When Lu4Ru7Ge6 (lutetium ruthenium germanide) [No. 229] is calculated with DFT-r2SCAN, the PDOS(EF) of lutetium 5d orbitals per eV per atom of Lu is 0.21, the PDOS(EF) of lutetium 4f orbitals per eV per atom of Lu is 0.016, the PDOS(EF) of ruthenium 4d orbitals per eV per atom of Ru is 1.18, the PDOS(EF) of germanium 4s orbitals per eV per atom of Ge is 0.019 and the PDOS(EF) of germanium 4p orbitals per eV per atom of Ge is 0.25. When Zr2TaFe8Al intermetallic [No. 160] is calculated with DFT-r2SCAN, the PDOS(EF) of zirconium 4d orbitals per eV per atom of Zr is 0.40, the PDOS(EF) of tantalum 5d orbitals per eV per atom of Ta is 0.63, the PDOS(EF) of iron 3d orbitals per eV per atom of Fe is 0.47 and the PDOS(EF) of aluminum 3p orbitals per eV per atom of Al is 0.33. When MgNiCuZn intermetallic [No. 216] is calculated with DFT-r2SCAN, the PDOS(EF) of nickel 3d orbitals per eV per atom of Ni is 0.59, the PDOS(EF) of copper 3d orbitals per eV per atom of Cu is 0.080 and the PDOS(EF) of zinc 3d orbitals per eV per atom of Zn is 0.008. We ran DFT-r2SCAN on Bi2 Ge2 Pd1 Pt7 [No. 139] and found that its PDOS(EF) of palladium 4d orbitals per eV per atom of Pd is 0.72, its PDOS(EF) of platinum 5d orbitals per eV per atom of Pt is 0.42, its PDOS(EF) of germanium 4s orbitals per eV per atom of Ge is 0.045, its PDOS(EF) of germanium 4p orbitals per eV per atom of Ge is 0.26, its PDOS(EF) of bismuth 6s orbitals per eV per atom of Bi is 0.057 and its PDOS(EF) of bismuth 6p orbitals per eV per atom of Bi is 0.46.